Simulation summary

pilsenite (Bi$_4$Te$_3$) [R$\bar{3}$m] / r²SCAN+rVV10 / highest mode slope: 1.7 cm-1/GPa / highest mode Gruneisen parameter: 0.40 / least Gruneisen parameter of modes from 50 cm-1: -0.1 / bulk modulus: 35 GPa
C2/c Y2MoO6(100) on R-3m CdCN2(01-12) / r²SCAN+rVV10 / work of separation: 0.85 J/m² / shortest distance across: 2.24 Å / interface dipole: 0.74 eV
Hf$_6$ZnN$_3$ [P2$_1$/m] / r²SCAN+rVV10 / shear modulus: 96 GPa / Young's modulus: 243 GPa
ordered Sr$_2$Sb$_{0.75}$As$_{0.25}$ [Amm2] / rSCAN (remark: doubtful: it includes the strain energy of another functional's geometry) / formation energy: -1.02 eV per atom
LBO (LiB$_3$O$_5$) / r²SCAN shifted to the HSE06 gap / refractive index at 589 nm (along a): 1.58 / refractive index at 589 nm (along b): 1.62 / refractive index at 589 nm (along c): 1.60 [observed: refractive index 1.6 (single crystal)]
Ta5Nb5Rh2 [C2/m] / r²SCAN / unscreened plasma energy of free electrons: 3.77 eV / least unscreened plasma energy over polarisations: 3.56 eV / lowest plasmon: 21.83 eV / plasmonic quality −ε1/ε2 at 633 nm: 0.43 / sunlight absorbed by an opaque piece: 32 % / daylight through a 10 nm film: 17 %
TiAg$_2$TeO$_6$ [R3] / r²SCAN shifted to the HSE06 gap / theoretical onset above band gap: 0.38 eV / onset of direct absorption at 10 per μm: 3.65 eV / direct absorption at 589 nm: 0.00 per μm / efficiency of an ideal solar cell 0.5 μm thick by direct absorption: 8.1 %
Rb$_4$HCl$_3$ [Cmmm] / r²SCAN+rVV10 / energy above hull: 15 meV/atom / cohesive energy: 2.96 eV/atom / density: 2.79 g/cm³